First-principles data

[DFT-r2SCAN] orthorhombic Y₄B (Cmcm): unit cell volume (Z = 4) = 540.4 Å³
[DFT-r2SCAN] trigonal NiCu₇In₄ (P-3m1): unit cell volume = 175.1 Å³, number of atoms in the cell = 12
[DFT (LDA)] cubic AuSnSb (F-43m): unit cell volume = 297.0 Å³, number of formula units Z = 4
[DFT-r2SCAN] BaAuBi (P63/mmc): unit cell volume (6 atoms) = 198.3 Å³
[PET-OMat-S (machine-learned potential)] Cd3PBi (Cmme): unit cell volume (20 atoms) = 555.2 Å³
[DFT-r2SCAN] monoclinic Cu₃Al₅ (C2/m): unit cell volume (16 atoms) = 223.1 Å³
[PET-MAD-S 1.6 (machine-learned potential)] BaOsRhP2 (I-4m2): unit cell volume (Z = 2) = 201.9 Å³, volume per atom = 20.19 Å³
[DFT-r2SCAN] orthorhombic MgMn₃Pd₄ (Fmmm): unit cell volume = 479.4 Å³, number of atoms in the cell = 32
[SCAN+rVV10] Hf4Se (Pm-3m): unit cell volume (5 atoms) = 115.0 Å³, volume per atom = 22.99 Å³
[rSCAN] tetragonal Nb₂PtPd (P4/mmm): unit cell volume = 64.40 Å³, number of formula units Z = 1
[MACE-MPA-0 (machine-learned potential)] MgCo2Zn3Si2 (P3m1): unit cell volume (8 atoms) = 110.4 Å³, volume per atom = 13.80 Å³
[DFT-HSE06] orthorhombic Ba₂SO (Pnnm): unit cell volume (8 atoms) = 217.7 Å³
[mBEEF] tetragonal TiIrGa₅ (P4/mmm): unit cell volume = 111.6 Å³, number of atoms in the cell = 7
[DFT-r2SCAN] Na2Li3(N3)5 (C2/m): unit cell volume = 476.8 Å³, number of atoms in the cell = 40
[MACE-MPA-0 (machine-learned potential)] tetragonal Cd₃ZnTe₄ (I-42m): unit cell volume (16 atoms) = 558.0 Å³, volume per atom = 34.87 Å³
[DFT (LDA)] rhombohedral silicon monotelluride (R-3m): unit cell volume (hexagonal axes) = 289.4 Å³, number of formula units Z = 6
[DFT-PBE] triclinic Mg₂Zn₂S₂SeTe (P1): unit cell volume = 396.9 Å³, number of atoms in the cell = 16
[r²SCAN+rVV10] orthorhombic KCuThSeS₂ (Cmcm): unit cell volume (24 atoms) = 619.7 Å³, volume per atom = 25.82 Å³
[PET-OMat-S (machine-learned potential)] hexagonal Mg₃Pd₂Ag₃ (P-62m): unit cell volume (Z = 1) = 141.4 Å³
[r²SCAN+rVV10] RbPuCl6 (P-31c): unit cell volume = 510.2 Å³, number of formula units Z = 2
[SevenNet-0 (machine-learned potential)] hexagonal MgSc₂GeO₆ (P-6m2): unit cell volume (10 atoms) = 115.6 Å³, volume per atom = 11.56 Å³
[PET-OMat-S+D3(BJ) (machine-learned potential)] In3GaO6 (R3): unit cell volume (hexagonal axes, 30 atoms) = 365.5 Å³
[HSE12s] Sc5TiW2Zn4 (I4mm): unit cell volume = 444.9 Å³, number of formula units Z = 2
[DFT (LDA)] cubic Cs₂OsBr₆ (Fm-3m): unit cell volume = 1079 Å³, number of atoms in the cell = 36, volume per atom = 29.98 Å³